Simulation summary

Task: estimate the r2SCAN+U shifted to the HSE06 gap result for BaTi₃B₄O₁₂ in C2.
Answer: principal refractive index at 589 nm (axis inclined 44° to c) 1.62, refractive index at 589 nm for light polarized along b 1.84 and 589 nm refractive index along an indicatrix axis inclined at 22° to a 1.95

Q: What does r2SCAN+rVV10 shifted to the HSE06 gap give for Ga₂SiTe in I4̄2d?
A: The refractive index at 589 nm (E ⊥ c) is 4.21 and the refractive index for 589 nm light polarised parallel to the c-axis is 4.19.

Q: What does r2SCAN+rVV10 shifted to the HSE06 gap give for Ni(C₂H₈N₂)(C₂O₄) in C2/m?
A: The refractive index nearly perpendicular to (100) at a wavelength of 589 nm is 1.60, the refractive index at 589 nm for light polarized along b is 1.62 and the principal refractive index at 589 nm (axis inclined 4° to c) is 1.83.

Task: estimate the r2SCAN shifted to the HSE06 gap result for FeZr2S4 in Cm.
Answer: principal refractive index at 589 nm (12° from b) 2.40, principal refractive index at 589 nm (axis inclined 50° to c) 2.74 and 589 nm refractive index along an indicatrix axis inclined at 22° to a 3.03

Task: estimate the r2SCAN+rVV10 shifted to the HSE06 gap result for C₁₁H₁₃N₃O₉Zn in P1̄.
Answer: 589 nm refractive index along an indicatrix axis inclined at 37° to a 1.53, 589 nm refractive index along an indicatrix axis inclined at 54° to a 1.79 and principal refractive index at 589 nm (axis inclined 34° to c) 1.85

Q: What does r2SCAN+U shifted to the HSE06 gap give for MnH₂CPO₆ in C2/m?
A: The 589 nm refractive index along an indicatrix axis inclined at 53° to a is 1.57, the principal refractive index at 589 nm (axis inclined 31° to c) is 1.63 and the refractive index at 589 nm for light polarized along b is 1.70.

Task: estimate the r2SCAN shifted to the HSE06 gap result for SrPuB₂O₆ in R3̄.
Answer: refractive index at 589 nm (E ⊥ c) 1.86 and refractive index for 589 nm light polarised parallel to the c-axis 1.78

Task: estimate the r2SCAN+U shifted to the HSE06 gap result for Mn₅Ba₆O₁₅ in R32.
Answer: refractive index at 589 nm (E ⊥ c) 2.16 and refractive index for 589 nm light polarised parallel to the c-axis 2.34

Task: estimate the r2SCAN+U shifted to the HSE06 gap result for Ca2Co3O8 in P63mc.
Answer: refractive index at 589 nm (E ⊥ c) 3.17 and refractive index for 589 nm light polarised parallel to the c-axis 2.56

Q: What does r2SCAN+rVV10 shifted to the HSE06 gap give for SnCaS₂ in P2₁/m?
A: The refractive index at 589 nm nearly normal to the ab plane is 3.19, the 589 nm refractive index along an indicatrix axis inclined at 4° to a is 3.57 and the refractive index at 589 nm for light polarized along b is 4.12.

Task: estimate the r2SCAN+rVV10 shifted to the HSE06 gap result for Ba2Ag2AsP in P-6m2.
Answer: refractive index at 589 nm (E ⊥ c) 4.52 and refractive index for 589 nm light polarised parallel to the c-axis 3.54

Task: estimate the r2SCAN+rVV10 shifted to the HSE06 gap result for TcNaCl₅ in C2/c.
Answer: 589 nm refractive index along an indicatrix axis inclined at 3° to a 2.24, refractive index at 589 nm nearly normal to the ab plane 2.28 and refractive index at 589 nm for light polarized along b 2.31

Task: estimate the r2SCAN shifted to the HSE06 gap result for Ta₂O₅ in C2/m.
Answer: principal refractive index at 589 nm (axis inclined 16° to c) 1.83, refractive index at 589 nm for light polarized along b 1.88 and 589 nm refractive index along an indicatrix axis inclined at 24° to a 1.98
When Ta2O5 (phase not stated) is measured, the refractive index is 2.28 (at 400 nm).

Task: estimate the r2SCAN shifted to the HSE06 gap result for BaPtCm₂O₅ in P4/mbm.
Answer: refractive index at 589 nm (E ⊥ c) 2.36 and refractive index for 589 nm light polarised parallel to the c-axis 2.41

Q: What does r2SCAN+rVV10 shifted to the HSE06 gap give for C₃H₆Br₂Cu₂N₆ in P2₁/m?
A: The 589 nm refractive index along an indicatrix axis inclined at 29° to a is 1.76, the principal refractive index at 589 nm (axis inclined 20° to c) is 1.96 and the refractive index at 589 nm for light polarized along b is 1.99.

Q: What does r2SCAN+U shifted to the HSE06 gap give for UK₂I₂Br₄ in C2/m?
A: The refractive index at 589 nm for light polarized along b is 1.84, the principal refractive index at 589 nm (axis inclined 10° to c) is 1.85 and the 589 nm refractive index along an indicatrix axis inclined at 44° to a is 1.90.

Q: What does r2SCAN+U shifted to the HSE06 gap give for UTl₂RbBr₆ in R3?
A: The refractive index at 589 nm (E ⊥ c) is 1.90 and the refractive index for 589 nm light polarised parallel to the c-axis is 1.88.

Task: estimate the r2SCAN shifted to the HSE06 gap result for IrNa₂H₅ in Pnma.
Answer: refractive index along the a axis at 589 nm 2.08, refractive index at 589 nm for light polarized along b 2.09 and refractive index for 589 nm light polarised parallel to the c-axis 2.03

Task: estimate the r2SCAN+rVV10 shifted to the HSE06 gap result for C₇H₇Cl₂N in P2₁/c.
Answer: principal refractive index at 589 nm (axis inclined 7° to c) 1.67, refractive index at 589 nm for light polarized along b 1.82 and refractive index nearly perpendicular to (100) at a wavelength of 589 nm 1.90

Q: What does r2SCAN+rVV10 shifted to the HSE06 gap give for CrLiGeS₃ in P2₁/m?
A: The principal refractive index at 589 nm (axis inclined 36° to c) is 2.85, the 589 nm refractive index along an indicatrix axis inclined at 25° to a is 3.09 and the refractive index at 589 nm for light polarized along b is 3.72.

Task: estimate the r2SCAN+rVV10 shifted to the HSE06 gap result for CsZnGaAs2 in C2/m.
Answer: refractive index at 589 nm nearly normal to the ab plane 3.18, refractive index at 589 nm for light polarized along b 3.34 and 589 nm refractive index along an indicatrix axis inclined at 4° to a 3.79

Q: What does r2SCAN+rVV10 shifted to the HSE06 gap give for C₉H₇FN₂O in P2₁2₁2₁?
A: The refractive index along the a axis at 589 nm is 1.61, the refractive index at 589 nm for light polarized along b is 2.12 and the refractive index for 589 nm light polarised parallel to the c-axis is 1.89.

Q: What does r2SCAN shifted to the HSE06 gap give for Co₂Li₃H₉ in P6₃/mmc?
A: The refractive index at 589 nm (E ⊥ c) is 2.00 and the refractive index for 589 nm light polarised parallel to the c-axis is 2.16.

Task: estimate the r2SCAN+rVV10 shifted to the HSE06 gap result for In₂SeS₂ in P3̄m1.
Answer: refractive index at 589 nm (E ⊥ c) 2.94 and refractive index for 589 nm light polarised parallel to the c-axis 3.11